| crystal | space group | method | absorption of a small sphere in water (400 to 700 nm) [μm²/μm³] | absorption of a small sphere in water (700 to 1350 nm) [μm²/μm³] |
|---|---|---|---|---|
| Ba2Cu4GaGe3 | P-4m2 | r2SCAN | 25 | 6.3 |
| hexagonal Pd2Ge | P-62m | r2SCAN | 15 | 5.9 |
| AgNb2S4 | P3m1 | r2SCAN+rVV10 | 6.6 | 2.4 |
| Sr2RhIrSn4 | Amm2 | r2SCAN | 19 | 8.4 |
| Rh3IrSn4 | Pm | r2SCAN | 18 | 4.9 |
| Y4AuTeS2 | P2/m | r2SCAN | 31 | 8.1 |
| SrNiAs | P63/mmc | r2SCAN | 30 | 6.5 |
| YAgAl3 | I-4m2 | r2SCAN | 11 | 5.2 |
| Sr3RhZn | Pmmn | r2SCAN | 26 | 9.2 |
| BaNi5InP2 | P4/mmm | r2SCAN | 29 | 7.7 |
| Sc2IrAuGa4 | Amm2 | r2SCAN | 14 | 5.1 |
| Pd16Se7 | I-43m | r2SCAN | 19 | 5.4 |
| TiNb4Mo3 | Pmmm | r2SCAN | 12 | 3.8 |
| La2Ag2SnSi | P3m1 | r2SCAN | 17 | 3.0 |
| Sr2Pt3InSi4 | P-4m2 | r2SCAN | 22 | 7.0 |
| BaCuP | P-6m2 | r2SCAN | 13 | 0.89 |
| Y2Cu2Al | P4/mbm | r2SCAN | 20 | 5.8 |
| YIrZn2 | Pnma | r2SCAN | 14 | 6.3 |
| Sc2MgAu3 | P4/mmm | r2SCAN | 28 | 5.4 |
| TmMn6Ge6 | P6/mmm | r2SCAN | 12 | 4.0 |
| Sc6C2ON2 | C2/m | r2SCAN | 14 | 4.9 |
| ScRh3B2 | P6/mmm | r2SCAN | 14 | 6.3 |
| MoIr2Al8 | Immm | r2SCAN | 8.3 | 4.4 |
| ScZrNiRu | Pmmm | r2SCAN | 13 | 7.2 |
| AgZn6Ga | R-3 | r2SCAN | 5.5 | 2.0 |
| CoIrZnAl | F-43m | r2SCAN | 19 | 4.4 |
| PtAgZn2 | Pmmm | r2SCAN | 27 | 3.3 |
| Zr6Ru5Pt | Immm | r2SCAN | 12 | 5.5 |
| MgZrCoPt | F-43m | r2SCAN | 13 | 6.4 |
| SrAg4Au | F-43m | r2SCAN | 33 | 4.5 |
| MgIn6Ga8 | R-3 | r2SCAN | 4.3 | 1.3 |
| Ti3Ni2IrGa3 | P-62m | r2SCAN | 10 | 3.7 |